* TiZr5N6 in C2/m: r²SCAN net moment per formula unit 0.00 μB
* YCaLiF6 in C2/c: r²SCAN net moment per formula unit 0.00 μB
* KNiRuF7 in Imma: r²SCAN (remark: the magnetic order is undecided) net moment per formula unit 0.00 μB
* Ag3VS4 in Pmc21: r²SCAN+rVV10 net moment per formula unit 0.00 μB